Calculated properties

DD-RSH-CAM run on GaS (P-6m2, #187), F_S defect, Wyckoff position 2i (2/3, 1/3, 0.15) finished: charge-state transition level (1+/0) referenced to the VBM = 1.47 eV, donor ionization energy (1+/0) = 1.30 eV, acceptor ionization energy (0/1−) = 1.69 eV, charge-state transition level (0/1−) under the CBM = 1.08 eV
r2SCAN+rVV10 run on BaMnC (P4/nmm) finished: stiffness matrix element C11 = 155 GPa, stiffness matrix element C12 = 54.3 GPa, stiffness matrix element C13 = 16.0 GPa, stiffness matrix element C33 = 79.3 GPa, stiffness matrix element C44 = 1.9 GPa, stiffness matrix element C66 = 79.3 GPa